Compound	Symmetry	Method	Result
HgCr2O4	Fd-3m, cubic	PBE	unit-cell volume (56 atoms) 672.0 Å³
ScBa2TaO6	Amm2, orthorhombic	PBEsol	volume of the conventional unit cell (Z = 2) 276.5 Å³
Si3MoRu2	P4/mmm, tetragonal	r2SCAN	unit cell volume 77.02 Å³; number of atoms in the cell 6
Fr2AgF4	Cmce, orthorhombic	r2SCAN	unit cell volume 623.6 Å³; number of atoms in the cell 28
SmScS3	Pnma	r2SCAN	unit cell volume 437.2 Å³; number of formula units Z 4; volume per atom 21.86 Å³
PdPtGeSi	Pmn21, orthorhombic	PET-MAD-S 1.6 (machine-learned potential)	conventional cell volume (8 atoms) 125.1 Å³
MgHg3S2Te2	Cm, monoclinic	PBEsol	volume of the unit cell 468.7 Å³; number of formula units Z 2
Pb2In2STe4	P-3m1, trigonal	LDA	unit cell volume 262.9 Å³; number of atoms in the cell 9; volume per atom 29.21 Å³
TaWSi2As2	P4mm, tetragonal	PET-OMAD-S (machine-learned potential)	conventional cell volume (6 atoms) 92.78 Å³
full-Heusler NbFe2Al	-	PBEsol	volume of the conventional unit cell 199.9 Å³; number of formula units Z 4
Pm5SmN6	C2/m	r2SCAN	unit cell volume 396.5 Å³; number of atoms in the cell 24; volume per atom 16.52 Å³
Hg3As2O2F8	P-1, triclinic	r²SCAN+rVV10	volume of the unit cell 219.0 Å³; number of atoms in the cell 15
Sn2PbSi	P3m1, trigonal	PBEsol	volume of the unit cell (Z = 2) 256.6 Å³
Li	Fm-3m, cubic	MACE-MPA-0 (machine-learned potential)	cell volume (4 atoms) 79.98 Å³
Mg2ZnHgSe4	Cm, monoclinic	MACE-MPA-0 (machine-learned potential)	volume of the unit cell 435.0 Å³; number of formula units Z 2; volume per atom 27.19 Å³
LiSbTe2	P4mm, tetragonal	PBEsol	unit cell volume (Z = 1) 112.1 Å³; volume per atom 28.02 Å³